First-principles data

PbFCl-type NdSF by r2SCAN => rms vibrational amplitude of neodymium along a single axis at T = 0 K 0.033 angstrom, rms vibrational amplitude of sulfur along a single axis at T = 0 K 0.049 angstrom, rms vibrational amplitude of fluorine along a single axis at T = 0 K 0.060 angstrom
orthorhombic Fe2Rh5Ge (space group Pbam) by r2SCAN => B0 226 GPa
CaAu2Zn10 (space group Fmmm) by r2SCAN => average volume per atom 16.3 A^3/atom
orthorhombic Mn2PdN (space group Pmmn) by r2SCAN => heat of formation -0.49 eV per atom
tetragonal Pu2O2BrCl (space group P4mm) by r2SCAN+rVV10 => energy separation to the next valence band of the same spin 0.20 eV
monoclinic LiTl2US4 (space group P2/m) by r2SCAN shifted to the HSE06 gap => index of refraction at 35° to the a-axis for a wavelength of 589 nm 2.83, refractive index n along [010] at λ = 589 nm 2.96, refractive index n for 589 nm light polarised at 19° to the c axis 3.37
3R-tantalum diselenide by HSE06 => largest principal hole effective mass 5.7 m₀, hole DOS mass mdh 3.2 m₀, VB effective density of states at 300 K 1.4e+20 cm^-3
trigonal CsKPaF6 (space group P-31c) by r2SCAN => distance between the nearest protactinium and fluorine atoms 2.20 angstrom, distance between the nearest potassium and fluorine atoms 2.66 angstrom, distance between the nearest cesium and fluorine atoms 3.04 angstrom
tetragonal CaPdAl3 (space group I4mm) by r2SCAN => calculated energy band gap 0.00 eV
triclinic C8H20AgBiI5N (space group P-1) by HSE06 => calculated Eg^dir 3.52 eV, calculated electronic band gap Eg with SOC included 2.41 eV, calculated direct band gap with SOC 2.41 eV
tetragonal NaZnVO4 (space group I-4) by r2SCAN => electron density-of-states effective mass 1.8 m₀, conduction band effective density of states Nc at 300 K 6.2e+19 cm^-3, CB1–CB2 separation 0.47 eV, effective mass (holes) 4.5 m₀, hole DOS mass mdh 11 m₀, VB effective density of states at 300 K 9.6e+20 cm^-3
Mg2Sn2As3P (space group C2), Al on Sn's site, in the growth that favours it most by r2SCAN+rVV10 with HSE06 band edges => defect formation energy at mid-gap 0.73 eV
monoclinic La3Mg2Pd4 (space group C2/m) by r2SCAN => principal EFG component Vzz at the Mg site 2.50 ×10²¹ V/m², Mg quadrupolar asymmetry parameter ηQ 0.09, absolute value of eQV_zz/h at the magnesium nucleus 12.0 MHz, highest-frequency Mg NQR line 3.61 MHz
cubic CoIn4 (space group Pm-3m) by PET-OMat-S (machine-learned potential) => average volume per atom 25.1 A^3/atom
monoclinic Cu2CdGeTe3Se (space group Cm) by r2SCAN+rVV10 => shear modulus 22.9 GPa, Young's modulus (Y) 60.5 GPa, Poisson's ratio (μ) 0.32, density ρ 6.00 g/cm³, B 57.1 GPa, universal anisotropic index 0.86
SrS(100) (Fm-3m) with a TiO(20-1) (C2/m) overlayer by r2SCAN+rVV10 (remark: this method failed a lab check: work of separation) => ideal work of separation 0.821 J/m^2
tetragonal Mg2CdZnO4 (space group I-42m), Al-for-Zn substitution (Al_Zn), under the most favorable growth conditions for the defect by r2SCAN with HSE06 band edges (remark: further charges may be stable) => formation energy E_f of the defect with charge +1 for a Fermi level at the top of the valence band -2.44 eV, formation energy E_f of the defect with charge 0 for a Fermi level at the top of the valence band 0.47 eV
orthorhombic VAu6Cu (space group Pmmm), Zn-for-Cu substitution (Zn_Cu), 1 out of 4 by PBEsol+DMFT => maximum dynamically screened moment of a d shell in the paramagnetic state 3.277 μB, largest instantaneous d-electron local moment 3.454 μB
orthorhombic MnSbO4 (space group Cmmm) by r2SCAN+SOC => anisotropy constant K 1.66 MJ/m³, magnetocrystalline anisotropy (MCA) 0.71 meV per magnetic atom
wurtzite aluminum phosphide(10-10) surface (space group P6_3mc), outermost layer AlP, subsurface AlP, from the bulk band edges by r2SCAN => surface IP 5.88 eV
trigonal CsHgCrBr6 (space group P312) by r2SCAN+U+rVV10 shifted to the HSE06 gap => direct absorption edge (α = 1 μm⁻¹) 3.09 eV, calculated optical absorption onset relative to Eg 0.06 eV, direct absorption edge (α = 10 μm⁻¹) 3.51 eV, optical absorption coefficient for vertical transitions at a wavelength of 589 nm 0.00 per μm, ideal solar cell efficiency for a 0.5 μm thick absorber with direct absorption only 2.9 %
tetragonal CaZr(AsO4)2 (space group I-4m2) by r2SCAN (remark: signs depend on the cell's orientation) => ionic Pockels tensor component r51^ion 2.45 pm/V, ionic Pockels tensor component r13^ion 1.66 pm/V
amorphous As18Ge26S46Si10 by a learned potential => density ρ 3.146 g/cm³, atomic density 37.953 atoms/nm³, ⟨r⟩ 2.857
orthorhombic ScMgPt2Ga4(100) surface (space group Amm2), outermost layer Ga, subsurface MgPt by r2SCAN => work function Φ 4.35 eV
AgGa2Al (space group P3m1) by r2SCAN => ε2^inter(0.5 eV) 162, ε2^inter(0.75 eV) 127, ε2^inter(1 eV) 58, ε2^inter(1.25 eV) 47, ε2^inter(1.5 eV) 32, ε2^inter(2 eV) 19
cubic CrIr3 (space group Pm-3m) by r2SCAN => total magnetic moment per atom 0.33 Bohr magnetons per atom
swedenborgite (NaBe4SbO7) by r2SCAN => elastic stiffness C11 377 GPa, elastic stiffness C12 117 GPa, elastic stiffness C13 102 GPa, elastic stiffness C33 392 GPa, elastic stiffness C44 115 GPa
K2CrPu3O12 (space group C2/m) by r2SCAN => Cr magnetic moment 2.13 μB
tetragonal PdNiSi2 (space group P4/mmm) by HSE06 => density of states within about 0.2 eV of the Fermi energy 0.263 states/eV per atom, Fermi velocity averaged over the Fermi surface 7.952 10⁵ m/s
stannite Cu2ZnSiTe4 (space group I-42m), Nb substituting for Zn, 1 in 4 by MS-PBEl (remark: doubtful: it includes the strain energy of another functional's geometry) => energy of substitution 2.01 eV
tetragonal Zr2AgAl (space group P4/mmm), uniaxial [110] strain of +1.5% by HSE06 (remark: doubtful: the average over energy may be far from the value at the Fermi level itself, and can even change the other way) => density of states within about 0.2 eV of the Fermi energy 0.603 states/eV per atom
trigonal KTlNiF6 (space group P-31c) by r2SCAN+U => ΔE_hull 38 meV atom⁻¹, density ρ 4.57 g/cm³, ΔHf (incl. SOC) -2.343 eV per atom